According to PBEsol, rock-salt CsF has a unit-cell volume of 211.3 Å³, a number of formula units Z of 4 and a volume per atom of 26.41 Å³.
According to HSE12, monoclinic AgSnGeSe4 (C2) has a conventional cell volume (14 atoms) of 422.6 Å³.
According to r2SCAN, LaAuS2 (Pbcm) has a unit cell volume (16 atoms) of 368.8 Å³ and a volume per atom of 23.05 Å³.
According to SOGGA11, orthorhombic V2B3 (Cmcm) has a cell volume V (Z = 4) of 174.8 Å³ and a volume per atom of 8.739 Å³.
According to PBEsol, HfTa3Si2 (Fmm2) has a unit cell volume (Z = 4) of 391.2 Å³ and a volume per atom of 16.30 Å³.
At the rev-vdW-DF2 level, orthorhombic NiMn (Amm2) shows a unit cell volume of 43.86 Å³ and a number of atoms in the cell of 4.
According to PBEsol, Ge3Sn3N8 (R3) has a cell volume (hexagonal axes) of 552.8 Å³, a number of atoms in the cell of 42 and a volume per atom of 13.16 Å³.
According to MACE-MPA-0 (machine-learned potential), rhombohedral FeCoPtNi (R3m) has a unit cell volume (hexagonal axes) of 153.8 Å³, a number of formula units Z of 3 and a volume per atom of 12.81 Å³.
According to WC, isokite (CaMgPO4F) has a conventional cell volume of 362.9 Å³, a number of formula units Z of 4 and a volume per atom of 11.34 Å³.
According to PET-OMat-S+D3(BJ) (machine-learned potential), trigonal In6TeSe2S3 (P3m1) has a unit cell volume of 343.9 Å³ and a number of atoms in the cell of 12.
At the PET-OMat-S (machine-learned potential) level, orthorhombic HfNb3N4 (Imm2) shows a unit cell volume of 177.6 Å³, a number of formula units Z of 2 and a volume per atom of 11.10 Å³.
At the r2SCAN level, C15 NbCr2 (Fd-3m) shows a conventional cell volume of 330.0 Å³ and a number of formula units Z of 8.
At the HSE06 level, orthorhombic Nb3TaCo4Si4 (Pmm2) (remark: doubtful) shows a unit cell volume (12 atoms) of 170.1 Å³ and a volume per atom of 14.18 Å³.
At the PBEsol level, trigonal Zn8S5Se3 (P3m1) shows a cell volume of 326.2 Å³ and a number of formula units Z of 1.
According to r2SCAN+U+rVV10, Li6TiI8 (R-3m) has a volume of the unit cell (hexagonal axes) of 1271 Å³ and a number of formula units Z of 3.
At the PET-MAD-S 1.6 (machine-learned potential) level, trigonal In2GaAs2Sb (P3m1) shows a cell volume V (6 atoms) of 171.4 Å³.
According to HSE06+D3, monoclinic Mo3WSe8 (Pm) has a volume of the conventional unit cell of 242.3 Å³, a number of formula units Z of 1 and a volume per atom of 20.19 Å³.
At the PBE level, orthorhombic BaCaTi2O6 (Pmm2) shows a unit-cell volume (10 atoms) of 131.5 Å³.
According to HSE06, orthorhombic FeCoPt2Ni4 (C222) has a unit cell volume of 203.5 Å³ and a number of atoms in the cell of 16.
At the r2SCAN+rVV10 level, monoclinic Cs2Sb4S7 (C2/c) shows a conventional cell volume of 1566 Å³ and a number of atoms in the cell of 52.
According to r2SCAN+rVV10, RuCu5 (Cmmm) has a unit-cell volume (Z = 2) of 141.3 Å³.
According to r2SCAN, tetragonal ZrPd6Pt2 (P42/mnm) has a conventional cell volume (Z = 2) of 279.0 Å³.
According to PET-OMat-S (machine-learned potential), NbWGe2Si2 (Cmmm) has a cell volume V of 181.0 Å³, a number of atoms in the cell of 12 and a volume per atom of 15.08 Å³.
At the PBEsol level, hexagonal CeSn (P63/mmc) shows a conventional cell volume of 126.5 Å³ and a number of atoms in the cell of 4.